monoclinic MoNi2Pt6 (C2/m)
functional: DFT (r2SCAN)
Fermi-level DOS including spin-orbit effects: 0.84 per eV per atom

orthorhombic Ag3AsSe4(1 0 0) surface (Pmn21), 4.0 Å film
functional: DFT (PBEsol)
surface electron affinity χ: 4.8 eV

ScZnGa4 (Immm)
functional: DFT (r2SCAN)
reflectance trough wavelength: 600 nm
minimum reflectance of the dip: 67 %

tetragonal LaAu3In4 (P4/mmm), wavelength: 300, thickness: 10
functional: DFT (PBEsol)
minimum ħω_p over polarizations: 3.72 eV
ratio of the two largest principal plasma energies (smaller/larger): 1
reflectance (300 nm): 49 %
Q_LSP (−ε′/ε″) at 300 nm: 0.54
L* colour parameter: 83
color coordinate a*: 0.00

rhombohedral BiCdIn2O6 (R3)
functional: DFT (r2SCAN)
density: 7.87 g/cm^3
E_compound − E_competing phases: 66 meV/atom
E_coh: 3.95 eV/atom
Fermi-level density of states: 0.25 per eV per atom

orthorhombic Ba5V2O4S8 (Cmce)
functional: DFT (r2SCAN)
electron effective mass m_n* (density of states): 3.9 m₀
effective density of states for electrons at T = 300 K: 2e+20 per cm³
splitting between the lowest and second-lowest conduction bands: 0.00 eV
effective mass of a hole (m*_h): 2.7 m₀
hole DOS effective mass: 7.8 m₀
effective density of states at the valence band edge at 300 K: 5.5e+20 per cm³

HfZr2NbS8 (C222)
functional: WC
V/N: 21 A^3/atom

triclinic C14H32CaN10O16 (P-1)
functional: r2SCAN+rVV10
electron effective mass m_n* (density of states): 9.5 m₀
effective density of states for electrons at T = 300 K: 7.3e+20 per cm³
splitting between the lowest and second-lowest conduction bands: 0.14 eV
hole DOS effective mass: 19 m₀
effective density of states at the valence band edge at 300 K: 2.1e+21 per cm³
E(VB) − E(VB−1): 0.01 eV

rhombohedral K4Sc3PaS8 (R-3m)
functional: DFT (r2SCAN)
magnetic moment: 0.1 Bohr magnetons per atom

rhombohedral ZnPtO3 (R-3), at 600 K
functional: DFT (r2SCAN)
median free path ℓ of the phonons that carry heat: 23 nm
thermal-conductivity-weighted median phonon group velocity: 2.8 km s⁻¹
median phonon lifetime (heat-carrying modes): 7.2 ps

orthorhombic KV3O7 (Pmmn)
functional: DFT (r2SCAN)
compression modulus: 35 GPa

hexagonal Pd5Ni (P-62m)
functional: MS-PBEl
magnetic moment: 0.5 Bohr magnetons per atom

orthorhombic Zr3Nb3Ru10B4 (Amm2)
functional: DFT (r2SCAN)
V/N: 14 A^3/atom

β-SrCN2, at 300 K
functional: DFT (r2SCAN)
thermal-conductivity-weighted median phonon group velocity: 2.9 km s⁻¹

YZnAsO (P4/nmm), (102) surface
functional: r2SCAN+rVV10
surface ionization potential (IP): 3.9 eV

La2PdAu3Ge4 (P4mm)
functional: DFT (r2SCAN)
ρλ product along the least favorable axis: 29.6 ×10⁻¹⁶ Ω m²